DFT results

| compound | symmetry | case | method | frequency of the softest zone-centre optic mode with a machine-learning interatomic potential (negative when imaginary) [cm-1] | highest zone-centre mode wavenumber from an ML force field neglecting LO/TO splitting [cm-1] | lowest phonon frequency at cell-doubling wavevectors from a machine-learning potential (negative if imaginary) [cm-1] | wavenumber of the largest imaginary mode from a machine-learned force field (written as negative, 0 if absent) [cm-1] | highest phonon frequency from a machine-learned interatomic potential [cm-1] | mean phonon frequency ⟨ω⟩ (MLIP) [cm-1] |
|---|---|---|---|---|---|---|---|---|---|
| CaTi2NbIn2 | P4/mmm | - | a learned potential, harmonic, on a structure that the potential relaxed and DFT didn't | 75 | 244 | 43 | 0 | 248 | 152 |
| Ca12Se3F20 | C2 | - | a learned potential, harmonic, on a structure that the potential relaxed and DFT didn't | 41 | 455 | 7 | 0 | 457 | 242 |
| Y5Ga2Pb13 | P4/mmm | element: Y | a learned potential, harmonic, on a structure that the potential relaxed and DFT didn't | 17 | 162 | 9 | 0 | 162 | 76 |